DFT results

r2SCAN run on Rh4Ni4Fe (space group #139) finished: cell volume (18 atoms) = 222.8 Å³
PET-OMat-S (machine-learned potential) run on Hg2CdSTe2 (space group #36) finished: unit cell volume = 792.1 Å³, number of atoms in the cell = 24
SevenNet-0 (machine-learned potential) run on B19 IrW finished: conventional cell volume = 60.85 Å³, number of formula units Z = 2
SevenNet-0 (machine-learned potential) run on Zn6Au3PdNi2 (space group #107) finished: volume of the unit cell (Z = 2) = 349.0 Å³, volume per atom = 14.54 Å³
BLYP run on Co3MoSi4 (space group #146) finished: cell volume (hexagonal axes, Z = 3) = 308.8 Å³
HSE06 run on FeLaGe3 (space group #107) finished: volume of the conventional unit cell = 185.1 Å³, number of atoms in the cell = 10, volume per atom = 18.51 Å³
r²SCAN+D3(BJ) run on NbTaP2O10 (space group #38) finished: volume of the conventional unit cell = 374.0 Å³, number of atoms in the cell = 28, volume per atom = 13.36 Å³
PET-OMAD-S (machine-learned potential) run on IrSrGe3 (space group #42) finished: cell volume V = 397.3 Å³, number of atoms in the cell = 20